{"formula": "La4Bi2N2S", "sg": "#12", "xc": "r2SCAN+rVV10", "Bi 6p electron count per atom (filled states)": 3.6, "E_F-referenced center of mass of the occupied Bi 6p partial DOS [eV]": -1.93, "N 2p electron count per atom (filled states)": 3.8, "E_F-referenced center of mass of the occupied N 2p partial DOS [eV]": -2.47, "S 3p electron count per atom (filled states)": 4.5, "E_F-referenced center of mass of the occupied S 3p partial DOS [eV]": -4.06}
{"formula": "cubic Na3SbSe4", "sg": "I-43m", "xc": "GGA-PBEsol", "remark": "doubtful", "relative permittivity ε_r (electronic contribution, averaged over directions)": 6.530, "isotropically averaged refractive index n(λ → ∞)": 2.555}
{"formula": "Sc2MgN(10-12)", "sg": "#194", "xc": "LDA", "surface formation energy [J/m^2]": 1.39}
{"formula": "Y2Cu2Si3", "sg": "Cmcm", "xc": "r²SCAN", "Drude plasma energy ħΩ_p [eV]": 2.80, "Fermi velocity v_F (rms) [×10⁵ m/s]": 4.88, "product of resistivity and mean free path [×10⁻¹⁶ Ω m²]": 33.1, "smallest principal plasma frequency [eV]": 1.80, "max. plasma freq. [eV]": 3.24, "product of resistivity and electron mean free path along the most favourable axis [×10⁻¹⁶ Ω m²]": 25.7}
{"formula": "RuCo4Al5", "sg": "#65", "case": "-0.8% biaxial strain parallel to (001)", "xc": "GGA-PBEsol", "volume [Å3/atom]": 11.6}
{"formula": "TiMo3C2N2", "sg": "#156", "case": "neutral H_i, 32-atom simulation cell, with respect to the elemental phases", "xc": "GGA-PBEsol", "defect formation enthalpy ΔH_f [eV]": -0.25}
{"formula": "Ba4SiP4", "sg": "#218", "xc": "HSE06", "theoretical E_g^dir [eV]": 1.74, "volumetric mass density [g/cm³]": 4.20, "decomposition energy ΔE_d (compound minus competing phases) [meV/atom]": -38}
{"formula": "Sr8RuIr3", "sg": "#221", "case": "uniaxial strain ∥ [111]: +2%", "xc": "SevenNet-0 (machine-learned potential)", "volume [Å3/atom]": 32.9}
{"formula": "ScWN3", "sg": "#161", "case": "Zr_Sc", "xc": "HSE06", "charge-state transition level (1+/0) referenced to the VBM [eV]": 2.44, "donor ionization energy (1+/0) [eV]": 0.00}
{"formula": "Rb2YPuO6", "sg": "#225", "xc": "r2SCAN shifted to the HSE06 gap", "static index of refraction (electronic only)": 2.15, "high-frequency relative permittivity": 4.64, "index of refraction n for 589 nm light": 2.30, "ν_d": 8.5, "lowest photon energy with direct absorption coefficient α_dir ≥ 1 μm⁻¹ [eV]": 3.11, "theoretical absorption onset energy minus bandgap [eV]": 0.03}
{"formula": "V(CN2)F", "sg": "#63", "xc": "r2SCAN+rVV10 shifted to the HSE06 gap", "refractive index n along [100] at λ = 589 nm": 2.11, "refractive index along the b axis at 589 nm": 2.65, "refractive index at 589 nm for light polarized along c": 2.72}
{"formula": "CaAl2O(BO3)2", "sg": "#167", "case": "Si_Al", "xc": "r2SCAN with HSE06 band edges", "unpaired electron count at charge +1": 0.00, "unpaired electron count at charge 0": 1, "unpaired electron count at charge -1": 0.00}
{"formula": "BaYCuSe3", "sg": "Cmcm", "case": "bands: hse06, direction: fastest, kelvin: 300, field: 100, length: 50, deformation: 3", "xc": "ensemble Monte Carlo (on r2SCAN's valleys corrected by HSE06, with an input set by hand)", "remark": "with an input chosen by hand", "maximum of the electron velocity–field curve [10⁷ cm/s]": 0.70, "field E at which electron v_d reaches 90% of v_max [kV/cm]": 130, "field E_peak of maximum electron drift velocity [kV/cm]": 190, "relative decrease in electron velocity between the peak-velocity field and twice that field [%]": 25, "electron drift velocity v_d at E = 100 kV/cm [10⁷ cm/s]": 0.52, "average carrier energy for electrons under a 100 kV/cm applied field [eV]": 0.068}
{"formula": "interstitial fluorine segregated at the TiSi(001)/Si(111) interface", "case": "0.49×10¹⁴ atoms/cm²", "xc": "r²SCAN", "remark": "another sort of site lies lower; the contact is strongly strained; an idealized interface; this method failed its lab check", "impurity energy at the interface relative to the Si interior [eV]": -0.90, "impurity segregation energy (interface minus bulk TiSi) [eV]": -1.07}
{"formula": "RbFeCl3", "sg": "#15", "xc": "r2SCAN+U", "Rb 4p electron count per atom (filled states)": 6.0, "occupied Rb 4p band center relative to the valence band maximum [eV]": -9.93, "Fe 3d electron count per atom (filled states)": 6.2, "occupied Fe 3d band center relative to the valence band maximum [eV]": -3.66, "Cl 3p electron count per atom (filled states)": 5.7, "occupied Cl 3p band center relative to the valence band maximum [eV]": -2.62}
{"formula": "Y5AgSe8", "sg": "#216", "xc": "r2SCAN+rVV10", "Bader partial charge averaged over Ag sites [e]": 0.39, "Bader partial charge averaged over Y sites [e]": 1.97, "Bader partial charge averaged over Se sites [e]": -1.28}